First-principles data

We ran r²SCAN+rVV10 on (O2)SnF5 (space group C2) and found that its isochoric heat capacity (50 K) is 48.8 J/(mol K), its isochoric heat capacity (100 K) is 96.0 J/(mol K), its isochoric heat capacity (200 K) is 143.2 J/(mol K), its isochoric heat capacity (298 K) is 164.0 J/(mol K), its isochoric heat capacity (600 K) is 185.6 J/(mol K) and its isochoric heat capacity (1000 K) is 192.8 J/(mol K).

We ran r²SCAN on rhombohedral neodymium aluminum oxide (NdAlO3) and found that its isochoric heat capacity (50 K) is 12.5 J/(mol K), its isochoric heat capacity (100 K) is 33.0 J/(mol K), its isochoric heat capacity (200 K) is 70.0 J/(mol K), its isochoric heat capacity (298 K) is 91.5 J/(mol K), its isochoric heat capacity (600 K) is 114.5 J/(mol K) and its isochoric heat capacity (1000 K) is 121.0 J/(mol K).

We ran PBEsol+DMFT on the (10-10) face of Nb2ZnAl3 (space group P63/mmc) (4.4 Å thick) and found that its electronic heat capacity coefficient γ is 22.680 mJ/(mol K²).

We ran r²SCAN on Bi2MgHfO6 (space group P21/c) and found that its vibrational entropy (50 K) is 28 J/(mol K), its vibrational entropy (100 K) is 78 J/(mol K), its vibrational entropy (200 K) is 173 J/(mol K), its vibrational entropy (298 K) is 249 J/(mol K), its vibrational entropy (600 K) is 406 J/(mol K) and its vibrational entropy (1000 K) is 529 J/(mol K).

When MnRh4Zn5 (space group C2/m) is calculated with r²SCAN, the energy above hull is 10 meV/atom, the cohesive energy is 3.67 eV/atom, the states at Fermi level is 0.21 per eV per atom, the unenhanced Sommerfeld coefficient is 5.0 mJ/(mol K²) and the density is 9.77 g/cm³.

We ran r²SCAN on La4UN5 (space group I4) and found that its energy above hull is 15 meV/atom, its cohesive energy is 6.10 eV/atom, its states at Fermi level is 0.37 per eV per atom, its unenhanced Sommerfeld coefficient is 8.7 mJ/(mol K²), its density is 8.19 g/cm³ and its formation energy with spin-orbit coupling is -1.600 eV/atom.

We ran r²SCAN on Ce11Ni4In9 (space group Cmmm) and found that its cohesive energy is 4.01 eV/atom, its states at Fermi level is 1.09 per eV per atom, its unenhanced Sommerfeld coefficient is 61.7 mJ/(mol K²) and its density is 7.54 g/cm³.

We ran PBEsol+DMFT on Ni8Al2P (space group Immm) and found that its electronic heat capacity coefficient γ is 20.68 mJ/(mol K²).

We ran PBEsol+DMFT on Co3Ir2Si5 (space group C2/m) (ε_[100] = -0.8%, uniaxial) and found that its electronic heat capacity coefficient γ is 16.02 mJ/(mol K²).

When CuMg(SeO4)2 (space group P21/c) is calculated with r²SCAN, the isochoric heat capacity (50 K) is 35 J/(mol K), the isochoric heat capacity (100 K) is 92 J/(mol K), the isochoric heat capacity (200 K) is 172 J/(mol K), the isochoric heat capacity (298 K) is 215 J/(mol K), the isochoric heat capacity (600 K) is 270 J/(mol K) and the isochoric heat capacity (1000 K) is 288 J/(mol K).

When BaLa2Cr2O7 (space group I4/mmm) is calculated with r²SCAN+U, the isochoric heat capacity (50 K) is 40 J/(mol K), the isochoric heat capacity (100 K) is 107 J/(mol K), the isochoric heat capacity (200 K) is 199 J/(mol K), the isochoric heat capacity (298 K) is 242 J/(mol K), the isochoric heat capacity (600 K) is 282 J/(mol K) and the isochoric heat capacity (1000 K) is 293 J/(mol K).

We ran r²SCAN on Pt12Ga3Sn (space group P4/mmm) and found that its energy above hull is 12 meV/atom, its cohesive energy is 5.44 eV/atom, its states at Fermi level is 0.55 per eV per atom, its unenhanced Sommerfeld coefficient is 20.8 mJ/(mol K²), its density is 18.15 g/cm³ and its formation energy with spin-orbit coupling is -0.416 eV/atom.

Measurements on TaAl3 (I4/mmm) find a linear thermal expansion coefficient of 11.7 10⁻⁶/K. We ran r²SCAN on L12 tantalum trialuminide (TaAl3) and found that its lowest optical phonon at the zone centre (negative if imaginary) is 205.8 cm⁻¹, its mean linear thermal expansion coefficient at 300 K is 10.48 10⁻⁶/K, its mean Grüneisen parameter at 300 K is 1.809, its heat capacity at constant pressure at 300 K is 91.72 J/(mol K) and its entropy at 298.15 K is 105.56 J/(mol K).

We ran r²SCAN on LaMn4Al8 (space group I4/mmm) and found that its isochoric heat capacity (50 K) is 42 J/(mol K), its isochoric heat capacity (100 K) is 148 J/(mol K), its isochoric heat capacity (200 K) is 257 J/(mol K), its isochoric heat capacity (298 K) is 291 J/(mol K), its isochoric heat capacity (600 K) is 316 J/(mol K) and its isochoric heat capacity (1000 K) is 321 J/(mol K).

We ran PBEsol+DMFT on C14 TaCo2 (+4.5% axial strain along [11-20] at fixed cross-section) and found that its electronic heat capacity coefficient γ is 14.616 mJ/(mol K²).

We ran r²SCAN+rVV10 on CaLa6Te8 (space group Fm-3m) and found that its energy above hull is 11 meV/atom, its cohesive energy is 5.03 eV/atom, its states at Fermi level is 0.34 per eV per atom, its unenhanced Sommerfeld coefficient is 12.0 mJ/(mol K²), its density is 5.89 g/cm³ and its formation energy with spin-orbit coupling is -1.850 eV/atom.